AgBe2AlO4 [R-3m]
functional: r2SCAN meta-GGA
magnetic moment: 0.00 μB per formula unit

Mn6FeGaC2 [#225]
functional: r2SCAN meta-GGA
remark: another spin order may be lower
total spin moment: 21.55 μB/formula unit